First-principles data

With r2SCAN meta-GGA, we obtain for GeLi (I41/a) a per-atom electron population of the occupied Ge(4s) states of 1.5, a barycentre of the filled part of the Ge 4s band referenced to the Fermi energy of -8.86 eV, a per-atom electron population of the occupied Ge(4p) states of 3.1 and a barycentre of the filled part of the Ge 4p band referenced to the Fermi energy of -3.32 eV.

With r2SCAN meta-GGA, we obtain for Cl12FeSc7 (R-3) a per-atom electron population of the occupied Fe(3d) states of 7.0, a centroid of the occupied Fe 3d PDOS (E_VBM = 0) of -1.63 eV, a per-atom electron population of the occupied Sc(3d) states of 1.7, a centroid of the occupied Sc 3d PDOS (E_VBM = 0) of -2.84 eV, a per-atom electron population of the occupied Cl(3p) states of 5.5 and a centroid of the occupied Cl 3p PDOS (E_VBM = 0) of -5.74 eV.

Calculations on Rb5KAu6 (Immm) with r2SCAN meta-GGA yield a per-atom electron population of the occupied Rb(4p) states of 6.0, a centroid of the occupied Rb 4p PDOS (E_VBM = 0) of -11.74 eV, a per-atom electron population of the occupied K(3p) states of 6.0, a centroid of the occupied K 3p PDOS (E_VBM = 0) of -14.45 eV, a per-atom electron population of the occupied Au(5d) states of 9.9 and a centroid of the occupied Au 5d PDOS (E_VBM = 0) of -2.92 eV.

Calculations on GeMnSr (P4/nmm) with r2SCAN meta-GGA yield a per-atom electron population of the occupied Mn(3d) states of 5.5, a centroid of the occupied Mn 3d PDOS (E_VBM = 0) of -3.46 eV, a per-atom electron population of the occupied Ge(4s) states of 1.6, a centroid of the occupied Ge 4s PDOS (E_VBM = 0) of -8.50 eV, a per-atom electron population of the occupied Ge(4p) states of 4.1 and a centroid of the occupied Ge 4p PDOS (E_VBM = 0) of -2.19 eV.

Calculations on CaMg2Ag4Zn (R-3m) with r2SCAN meta-GGA yield a per-atom electron population of the occupied Ag(4d) states of 9.9, a barycentre of the filled part of the Ag 4d band referenced to the Fermi energy of -5.27 eV, a per-atom electron population of the occupied Zn(3d) states of 10 and a barycentre of the filled part of the Zn 3d band referenced to the Fermi energy of -7.67 eV.

Calculations on CuLaY (I4mm) with r2SCAN meta-GGA yield a per-atom electron population of the occupied La(5d) states of 2.4, a barycentre of the filled part of the La 5d band referenced to the Fermi energy of -1.30 eV, a per-atom electron population of the occupied La(4f) states of 0.1, a barycentre of the filled part of the La 4f band referenced to the Fermi energy of -1.08 eV, a per-atom electron population of the occupied Y(4d) states of 2.0 and a barycentre of the filled part of the Y 4d band referenced to the Fermi energy of -1.49 eV.

Calculations on La4MnOS6 (P63mc) with r2SCAN meta-GGA yield a per-atom electron population of the occupied La(5d) states of 1.6, a centroid of the occupied La 5d PDOS (E_VBM = 0) of -3.16 eV, a per-atom electron population of the occupied La(4f) states of 0.2, a centroid of the occupied La 4f PDOS (E_VBM = 0) of -1.92 eV, a per-atom electron population of the occupied Mn(3d) states of 5.3 and a centroid of the occupied Mn 3d PDOS (E_VBM = 0) of -2.72 eV.

Calculations on RhZn3 (Pm-3m) with r2SCAN meta-GGA yield a per-atom electron population of the occupied Rh(4d) states of 8.9, a barycentre of the filled part of the Rh 4d band referenced to the Fermi energy of -2.63 eV, a per-atom electron population of the occupied Zn(3d) states of 10 and a barycentre of the filled part of the Zn 3d band referenced to the Fermi energy of -7.83 eV.

With r2SCAN+rVV10, we obtain for Cs3I6Rh (C2/m) a per-atom electron population of the occupied Cs(5p) states of 6.0, a centroid of the occupied Cs 5p PDOS (E_VBM = 0) of -7.59 eV, a per-atom electron population of the occupied Rh(4d) states of 8.2, a centroid of the occupied Rh 4d PDOS (E_VBM = 0) of -1.74 eV, a per-atom electron population of the occupied I(5p) states of 5.4 and a centroid of the occupied I 5p PDOS (E_VBM = 0) of -1.32 eV.

With r2SCAN meta-GGA, we obtain for Cu2GeLa2Sn (P-6m2) a per-atom electron population of the occupied Ge(4p) states of 3.3 and a barycentre of the filled part of the Ge 4p band referenced to the Fermi energy of -2.24 eV.

Calculations on SrLa(BO3)2 (C2/c) with r2SCAN meta-GGA yield a per-atom electron population of the occupied La(5d) states of 1.1, a barycentre of the filled part of the La 5d band referenced to the Fermi energy of -3.17 eV, a per-atom electron population of the occupied La(4f) states of 0.2, a barycentre of the filled part of the La 4f band referenced to the Fermi energy of -2.06 eV, a per-atom electron population of the occupied B(2p) states of 1.0 and a barycentre of the filled part of the B 2p band referenced to the Fermi energy of -4.08 eV.

With r2SCAN+rVV10, we obtain for Sc5SnTe5 (C2/m) a per-atom electron population of the occupied Sc(3d) states of 1.8, a barycentre of the filled part of the Sc 3d band referenced to the Fermi energy of -2.82 eV, a per-atom electron population of the occupied Sn(5s) states of 1.5, a barycentre of the filled part of the Sn 5s band referenced to the Fermi energy of -7.75 eV, a per-atom electron population of the occupied Sn(5p) states of 3.4 and a barycentre of the filled part of the Sn 5p band referenced to the Fermi energy of -2.08 eV.

With r2SCAN meta-GGA, we obtain for Cm(SO4)Cl (P21/c) a number of electrons in occupied 6d states per curium atom of 1.2, a center of gravity of occupied Cm 6d states relative to the valence band edge E_v of -3.59 eV, a number of electrons in occupied 5f states per curium atom of 7.1, a center of gravity of occupied Cm 5f states relative to the valence band edge E_v of -1.04 eV, a per-atom electron population of the occupied S(3p) states of 1.2 and a centroid of the occupied S 3p PDOS (E_VBM = 0) of -6.59 eV.

With r2SCAN meta-GGA, we obtain for CoNbZn2 (F-43m) a per-atom electron population of the occupied Nb(4d) states of 5.0, a barycentre of the filled part of the Nb 4d band referenced to the Fermi energy of -2.63 eV, a per-atom electron population of the occupied Co(3d) states of 7.9, a barycentre of the filled part of the Co 3d band referenced to the Fermi energy of -2.15 eV, a per-atom electron population of the occupied Zn(3d) states of 9.9 and a barycentre of the filled part of the Zn 3d band referenced to the Fermi energy of -7.75 eV.

With r2SCAN meta-GGA, we obtain for Pt5Ti6Zn (C2/m) a per-atom electron population of the occupied Ti(3d) states of 2.9, a barycentre of the filled part of the Ti 3d band referenced to the Fermi energy of -2.00 eV, a per-atom electron population of the occupied Pt(5d) states of 8.9, a barycentre of the filled part of the Pt 5d band referenced to the Fermi energy of -4.16 eV, a per-atom electron population of the occupied Zn(3d) states of 9.9 and a barycentre of the filled part of the Zn 3d band referenced to the Fermi energy of -7.38 eV.

Calculations on H2PaTe (Pmmn) with r2SCAN meta-GGA yield a per-atom electron population of the occupied Pa(6d) states of 2.7, a per-atom electron population of the occupied Pa(5f) states of 1.9, a barycentre of the filled part of the Pa 5f band referenced to the Fermi energy of -1.55 eV, a per-atom electron population of the occupied H(1s) states of 1.0, a barycentre of the filled part of the H 1s band referenced to the Fermi energy of -5.01 eV and a per-atom electron population of the occupied Te(5s) states of 1.6.

With r2SCAN meta-GGA, we obtain for CuGa3La3 (C2/m) a per-atom electron population of the occupied Ga(4s) states of 1.1, a barycentre of the filled part of the Ga 4s band referenced to the Fermi energy of -6.01 eV, a per-atom electron population of the occupied Ga(4p) states of 2.2 and a barycentre of the filled part of the Ga 4p band referenced to the Fermi energy of -1.58 eV.

Calculations on Ga2Ni2Y (P4/nmm) with r2SCAN meta-GGA yield a per-atom electron population of the occupied Ga(4p) states of 2.4 and a barycentre of the filled part of the Ga 4p band referenced to the Fermi energy of -2.95 eV.

With r2SCAN+rVV10, we obtain for C14H11AgN6O3 (P-1) a per-atom electron population of the occupied Ag(4d) states of 9.8, a centroid of the occupied Ag 4d PDOS (E_VBM = 0) of -1.69 eV, a per-atom electron population of the occupied C(2p) states of 2.6, a centroid of the occupied C 2p PDOS (E_VBM = 0) of -5.59 eV, a per-atom electron population of the occupied O(2p) states of 4.5 and a centroid of the occupied O 2p PDOS (E_VBM = 0) of -3.66 eV.

Calculations on C15H11NO2S6 (P-1) with r2SCAN+rVV10 yield a per-atom electron population of the occupied N(2p) states of 3.2, a centroid of the occupied N 2p PDOS (E_VBM = 0) of -4.53 eV, a per-atom electron population of the occupied S(3p) states of 3.8 and a centroid of the occupied S 3p PDOS (E_VBM = 0) of -4.72 eV.

With r2SCAN meta-GGA, we obtain for Al3Sc2Y (P4/mmm) a per-atom electron population of the occupied Y(4d) states of 2.3, a barycentre of the filled part of the Y 4d band referenced to the Fermi energy of -2.18 eV, a per-atom electron population of the occupied Sc(3d) states of 2.0, a barycentre of the filled part of the Sc 3d band referenced to the Fermi energy of -1.93 eV, a per-atom electron population of the occupied Al(3p) states of 2.3 and a barycentre of the filled part of the Al 3p band referenced to the Fermi energy of -2.64 eV.

Calculations on MgRhSb (Pnma) with r2SCAN meta-GGA yield a per-atom electron population of the occupied Rh(4d) states of 8.7, a barycentre of the filled part of the Rh 4d band referenced to the Fermi energy of -2.89 eV, a per-atom electron population of the occupied Sb(5s) states of 1.6, a barycentre of the filled part of the Sb 5s band referenced to the Fermi energy of -10.52 eV, a per-atom electron population of the occupied Sb(5p) states of 3.9 and a barycentre of the filled part of the Sb 5p band referenced to the Fermi energy of -4.14 eV.

With r2SCAN+rVV10, we obtain for C8H13I2NO (P21) a per-atom electron population of the occupied N(2p) states of 3.6, a centroid of the occupied N 2p PDOS (E_VBM = 0) of -7.41 eV, a per-atom electron population of the occupied I(5p) states of 5.3 and a centroid of the occupied I 5p PDOS (E_VBM = 0) of -0.78 eV.

Calculations on Ga2PdPtZr2 (P-6m2) with r2SCAN meta-GGA yield a per-atom electron population of the occupied Ga(4s) states of 1.2, a barycentre of the filled part of the Ga 4s band referenced to the Fermi energy of -7.01 eV, a per-atom electron population of the occupied Ga(4p) states of 2.4 and a barycentre of the filled part of the Ga 4p band referenced to the Fermi energy of -3.04 eV.

Calculations on Ga5InNi2 (Immm) with r2SCAN meta-GGA yield a per-atom electron population of the occupied Ni(3d) states of 8.9, a barycentre of the filled part of the Ni 3d band referenced to the Fermi energy of -2.28 eV, a per-atom electron population of the occupied In(5s) states of 1.2, a barycentre of the filled part of the In 5s band referenced to the Fermi energy of -5.05 eV, a per-atom electron population of the occupied In(5p) states of 1.7 and a barycentre of the filled part of the In 5p band referenced to the Fermi energy of -3.63 eV.

With r2SCAN meta-GGA, we obtain for FePt3Sb8 (P2/m) a per-atom electron population of the occupied Fe(3d) states of 6.9, a barycentre of the filled part of the Fe 3d band referenced to the Fermi energy of -2.06 eV, a per-atom electron population of the occupied Pt(5d) states of 8.9, a barycentre of the filled part of the Pt 5d band referenced to the Fermi energy of -4.22 eV, a per-atom electron population of the occupied Sb(5s) states of 1.7 and a barycentre of the filled part of the Sb 5s band referenced to the Fermi energy of -9.58 eV.

Calculations on AsPRu (Pmn21) with r2SCAN meta-GGA yield a per-atom electron population of the occupied Ru(4d) states of 7.3, a centroid of the occupied Ru 4d PDOS (E_VBM = 0) of -2.50 eV, a per-atom electron population of the occupied As(4s) states of 1.6, a centroid of the occupied As 4s PDOS (E_VBM = 0) of -10.86 eV, a per-atom electron population of the occupied As(4p) states of 3.3 and a centroid of the occupied As 4p PDOS (E_VBM = 0) of -3.46 eV.

With r2SCAN meta-GGA, we obtain for Au2In2Pd3 (R-3m) a per-atom electron population of the occupied Pd(4d) states of 9.4, a barycentre of the filled part of the Pd 4d band referenced to the Fermi energy of -2.81 eV, a per-atom electron population of the occupied Au(5d) states of 9.7, a barycentre of the filled part of the Au 5d band referenced to the Fermi energy of -4.51 eV, a per-atom electron population of the occupied In(5s) states of 1.2 and a barycentre of the filled part of the In 5s band referenced to the Fermi energy of -6.11 eV.

Calculations on NbO6V2 (P1) with r2SCAN+U yield a per-atom electron population of the occupied Nb(4d) states of 2.5, a centroid of the occupied Nb 4d PDOS (E_VBM = 0) of -5.36 eV, a per-atom electron population of the occupied V(3d) states of 3.0, a centroid of the occupied V 3d PDOS (E_VBM = 0) of -3.09 eV, a per-atom electron population of the occupied O(2p) states of 4.9 and a centroid of the occupied O 2p PDOS (E_VBM = 0) of -4.30 eV.

Calculations on BaF6Ge (R-3) with r2SCAN meta-GGA yield a per-atom electron population of the occupied Ba(5p) states of 6.0, a centroid of the occupied Ba 5p PDOS (E_VBM = 0) of -8.37 eV, a per-atom electron population of the occupied Ge(4s) states of 0.5, a centroid of the occupied Ge 4s PDOS (E_VBM = 0) of -6.34 eV, a per-atom electron population of the occupied Ge(4p) states of 0.7 and a centroid of the occupied Ge 4p PDOS (E_VBM = 0) of -3.67 eV.

Calculations on Al4GaNi (I41/amd) with r2SCAN meta-GGA yield a per-atom electron population of the occupied Ni(3d) states of 8.9, a barycentre of the filled part of the Ni 3d band referenced to the Fermi energy of -2.70 eV, a per-atom electron population of the occupied Ga(4s) states of 1.0, a barycentre of the filled part of the Ga 4s band referenced to the Fermi energy of -7.34 eV, a per-atom electron population of the occupied Ga(4p) states of 2.6 and a barycentre of the filled part of the Ga 4p band referenced to the Fermi energy of -3.71 eV.

Calculations on Ca3CuZn8 (R3m) with r2SCAN meta-GGA yield a per-atom electron population of the occupied Cu(3d) states of 9.8, a barycentre of the filled part of the Cu 3d band referenced to the Fermi energy of -2.71 eV, a per-atom electron population of the occupied Zn(3d) states of 10 and a barycentre of the filled part of the Zn 3d band referenced to the Fermi energy of -7.51 eV.